Calculated properties

With PBEsol+DMFT, we obtain for Ta4Co3Ir3Al6 in C2 an electronic specific heat coefficient of 55.54 mJ/(mol K²). Calculations on D03 Mg$_{3}$Y in Fm$\bar{3}$m with r2SCAN yield a softest optical mode frequency at q = 0 (negative if unstable) of 181.5 cm⁻¹, an α$_{V}$/3 (300 K) of 16.85 ppm/°C, a thermodynamic Grüneisen parameter γ$_{th}$ at 300 K of 1.348, a C$_{p}$ at 300 K of 96.64 J/(mol K) and an entropy at 298.15 K of 130.60 J/(mol K). Calculations on ScGaO$_{2}$ in P2$_{1}$/c with PET-MAD, harmonic, at constant volume, on a structure that the potential relaxed and DFT didn't yield a constant-volume heat capacity C$_{V}$ at 298 K (MLIP, harmonic approximation) of 79.2 J/(mol K). With r2SCAN, we obtain for Ti3CuAl3Ge2 in P-62m an energy above the ground-state hull of 62 meV atom⁻¹, an E$_{coh}$ of 4.52 eV per atom, a DOS(E$_{F}$) of 0.34 per eV per atom, a Sommerfeld constant without mass enhancement of 7.20 mJ/(mol K²) and a volumetric mass density of 5.27 g/cc. With r2SCAN, we obtain for Ba$_{3}$TiIr$_{2}$O$_{9}$ in P6$_{3}$/mmc a Cv (T = 50 K) of 63 J/(mol K), a Cv (T = 100 K) of 147 J/(mol K), a Cv (T = 200 K) of 255 J/(mol K), a Cv (T = 298 K) of 306 J/(mol K), a Cv (T = 600 K) of 354 J/(mol K) and a Cv (T = 1000 K) of 366 J/(mol K). Calculations on Co$_{2}$Pt$_{2}$Cu in Imm2 with PBEsol+DMFT yield an electronic specific heat coefficient of 105.45 mJ/(mol K²). With r2SCAN, we obtain for DyPd₂Si in Pnma, orthorhombic an energy above the ground-state hull of 0.0 meV atom⁻¹, a DOS(E$_{F}$) of 0.34 per eV per atom, a Sommerfeld constant without mass enhancement of 3.20 mJ/(mol K²) and a volumetric mass density of 9.62 g/cc. With r2SCAN, we obtain for Mg$_{2}$PtAu in P4/mmm an energy above the ground-state hull of 20 meV atom⁻¹, an E$_{coh}$ of 3.87 eV per atom, a DOS(E$_{F}$) of 0.25 per eV per atom, a Sommerfeld constant without mass enhancement of 2.36 mJ/(mol K²), a volumetric mass density of 11.13 g/cc and a formation energy with SOC of -0.723 eV per atom. With PBEsol+DMFT, we obtain for YCo$_{2}$Si$_{2}$ in I4/mmm an electronic specific heat coefficient of 7.980 mJ/(mol K²). With r2SCAN, we obtain for Gd4IrIn in F-43m an energy above the ground-state hull of 0.0 meV atom⁻¹, an E$_{coh}$ of 4.87 eV per atom, a DOS(E$_{F}$) of 0.72 per eV per atom, a Sommerfeld constant without mass enhancement of 10.20 mJ/(mol K²), a volumetric mass density of 9.52 g/cc and a formation energy with SOC of -0.594 eV per atom. Calculations on La$_{3}$Ti$_{4}$O$_{12}$ in Im$\bar{3}$ with r2SCAN, harmonic, at constant volume yield a C$_{v}$ (r2SCAN, harmonic, T = 298 K) of 376 J/(mol K). With r2SCAN, we obtain for BaCuSi$_{2}$O$_{6}$ in I4$_{1}$/acd a Cv (T = 50 K) of 36 J/(mol K), a Cv (T = 100 K) of 77 J/(mol K), a Cv (T = 200 K) of 135 J/(mol K), a Cv (T = 298 K) of 171 J/(mol K), a Cv (T = 600 K) of 220 J/(mol K) and a Cv (T = 1000 K) of 237 J/(mol K). Calculations on Zn(NO$_{3}$)$_{2}$·2H$_{2}$O in P2$_{1}$/c with r2SCAN+rVV10 yield a Cv (T = 50 K) of 44 J/(mol K), a Cv (T = 100 K) of 104 J/(mol K), a Cv (T = 200 K) of 166 J/(mol K), a Cv (T = 298 K) of 207 J/(mol K), a Cv (T = 600 K) of 279 J/(mol K) and a Cv (T = 1000 K) of 318 J/(mol K). Measurements on CaCl2·6H2O (P321) find a standard entropy of 285 J/(mol K) for CaCl2(H2O)6 (298.15 K). Calculations on antarcticite (CaCl$_{2}$·6H$_{2}$O) with r2SCAN+rVV10 yield a S$_{vib}$ at 50 K of 23 J/(mol K), a S$_{vib}$ at 100 K of 88 J/(mol K), a S$_{vib}$ at 200 K of 216 J/(mol K), a S$_{vib}$ at 298 K of 321 J/(mol K), a S$_{vib}$ at 600 K of 552 J/(mol K) and a S$_{vib}$ at 1000 K of 752 J/(mol K). With r2SCAN, we obtain for Zr3FeCo8 in R3m an energy above the ground-state hull of 53 meV atom⁻¹, an E$_{coh}$ of 5.14 eV per atom, a DOS(E$_{F}$) of 0.67 per eV per atom, a Sommerfeld constant without mass enhancement of 19.0 mJ/(mol K²) and a volumetric mass density of 8.29 g/cc. Calculations on cubic LaTiO$_{3}$ (at 16 GPa) with PBEsol+DMFT yield an electronic specific heat coefficient of 5.620 mJ/(mol K²).